Simulation summary

K2PmPuTe4 in P2/m | r²SCAN+rVV10 (remark: 4f levels left out) | energy above hull: 0.0 meV/atom | density: 5.56 g/cm³ | net moment without 4f moments: 0.00 μB per formula unit
(C₄H₈O₂S₂)(C₄H₆O₄) in No. 2 | r²SCAN+rVV10 | energy above hull: 170 meV/atom | cohesive energy: 4.41 eV/atom | density: 1.70 g/cm³
Sr₂SnSbP in No. 11 | r²SCAN+rVV10 | energy above hull: 66 meV/atom | cohesive energy: 3.68 eV/atom | density: 4.48 g/cm³ | formation energy with spin-orbit coupling: -0.938 eV/atom
CuAsF₅ in No. 15 | r²SCAN+rVV10 | energy above hull: 59 meV/atom | cohesive energy: 3.71 eV/atom | density: 4.25 g/cm³
Ga₃AlP₄ in No. 215 | DFT (r2SCAN) | energy above hull: 3 meV/atom | cohesive energy: 3.78 eV/atom | density: 3.67 g/cm³
Tl₄Y₃InS₈ in No. 166 | r²SCAN+rVV10 | energy above hull: 24 meV/atom | cohesive energy: 4.56 eV/atom | density: 5.96 g/cm³ | formation energy with spin-orbit coupling: -1.418 eV/atom
KLiTcBr₆ in No. 163 | r²SCAN+rVV10 | energy above hull: 52 meV/atom | cohesive energy: 3.15 eV/atom | density: 3.75 g/cm³
CrTiBr₆ in No. 15 | r²SCAN+U+rVV10 | energy above hull: 6 meV/atom | density: 4.32 g/cm³
Pr₃Cu₃Sb₄ in No. 220 | DFT (r2SCAN) (remark: 4f levels left out) | energy above hull: 4 meV/atom | density: 7.76 g/cm³ | formation energy with spin-orbit coupling: -0.882 eV/atom
RbAgCoBr₅ in No. 15 | r²SCAN+U+rVV10 | energy above hull: 59 meV/atom | density: 4.32 g/cm³
Ag₂MgF₈ in No. 14 | DFT (r2SCAN) | energy above hull: 0.0 meV/atom | cohesive energy: 3.21 eV/atom | density: 4.45 g/cm³
C₁₂H₁₇ClFNO in No. 4 | r²SCAN+rVV10 | energy above hull: 151 meV/atom | cohesive energy: 4.59 eV/atom | density: 1.42 g/cm³
C₆H₈N₆ in No. 15 | r²SCAN+rVV10 | energy above hull: 211 meV/atom | cohesive energy: 4.69 eV/atom | density: 1.58 g/cm³
CsLiHfSe₃ in No. 63 | r²SCAN+rVV10 | energy above hull: 0.0 meV/atom | cohesive energy: 4.44 eV/atom | density: 5.78 g/cm³ | formation energy with spin-orbit coupling: -1.574 eV/atom
Na₅Fe₃F₁₄ in No. 14 | r²SCAN+U | energy above hull: 9 meV/atom | density: 3.27 g/cm³ [experimental value: Na5Fe3F14 (high-temperature phase): density = 3260 kg/m³]
Sr₃B₂N₄ in No. 71 | DFT (r2SCAN) | energy above hull: 52 meV/atom | cohesive energy: 5.34 eV/atom | density: 3.92 g/cm³ [experimental value: Sr3B2N4 (α, cubic, Im-3m): density = 3.8 g/cm³ (calculated from X-ray cell)]